Crystal; Symmetry; System; Functional; Result
orthorhombic Si2Sn2Y5; Cmce, orthorhombic; -; r2SCAN meta-GGA; "energy above the convex hull 33 meV per atom; cohesion energy 4.90 eV per atom; DOS(EF) 0.38 per eV per atom; bare linear specific-heat coefficient γb 8.01 mJ/(mol K²); crystallographic density Dx 5.22 g/cm³; ΔEf with SOC -0.855 eV per atom"
rhombohedral N4ScTi3; R-3m, rhombohedral; -; r2SCAN, quasi-harmonic to first order, at constant pressure, with the electrons' part, if any; heat capacity at constant pressure at 300 K (r2SCAN) 151.2 J/(mol K)
tetragonal As2LaNiPd; I-4m2, tetragonal; +1.5% biaxial strain in the (110) plane, other dimensions held; PBEsol+DMFT; γel 5.225 mJ/(mol K²)
La3Pd2Ga2; Pbcm; -; r2SCAN meta-GGA; "energy above the convex hull 19 meV per atom; cohesion energy 4.48 eV per atom; DOS(EF) 0.58 per eV per atom; bare linear specific-heat coefficient γb 9.66 mJ/(mol K²); crystallographic density Dx 7.56 g/cm³"
tetragonal Al5CoFe4; P4/mmm, tetragonal; -; PBEsol+DMFT; γel 48.31 mJ/(mol K²)
COTi2; -; (110)-oriented slab, about 8 Å thick, with V for the outermost Ti; PBEsol+DMFT; γel 8.684 mJ/(mol K²)
AlB8; P-1; -; PET-MAD, harmonic, on a structure that the potential relaxed and DFT didn't; "edge ratio ν_high/ν_low of the lowest-lying vibrational band gap predicted by an ML potential (1 for a gapless spectrum) 1.01; zero-point energy from a machine-learned potential 108.1 meV per atom; S_vib (298 K, MLIP) 78.3 J/(mol K)"
rhombohedral AlAuY4Zn2; R-3m, rhombohedral; -; r2SCAN meta-GGA; "energy above the convex hull 18 meV per atom; cohesion energy 3.84 eV per atom; DOS(EF) 0.59 per eV per atom; bare linear specific-heat coefficient γb 11.04 mJ/(mol K²); crystallographic density Dx 6.41 g/cm³; ΔEf with SOC -0.549 eV per atom"
full-Heusler Co2GaTi; -; +3% biaxial strain in the (001) plane; PBEsol+DMFT; γel 18.552 mJ/(mol K²)
Zr2Co3Ru; P63/mmc; -; r2SCAN meta-GGA; "energy above the convex hull 112 meV per atom; cohesion energy 5.58 eV per atom; DOS(EF) 0.81 per eV per atom; bare linear specific-heat coefficient γb 11.46 mJ/(mol K²); crystallographic density Dx 8.72 g/cm³"
rhombohedral Ca3InPd8; R3m, rhombohedral; -; r2SCAN meta-GGA; "energy above the convex hull 37 meV per atom; cohesion energy 4.10 eV per atom; DOS(EF) 0.42 per eV per atom; bare linear specific-heat coefficient γb 11.8 mJ/(mol K²); crystallographic density Dx 8.16 g/cm³"
tetragonal LaSi3Zn4; P4/mmm, tetragonal; -; r2SCAN meta-GGA; "energy above the convex hull 69 meV per atom; cohesion energy 3.25 eV per atom; DOS(EF) 0.21 per eV per atom; bare linear specific-heat coefficient γb 3.92 mJ/(mol K²); crystallographic density Dx 5.62 g/cm³"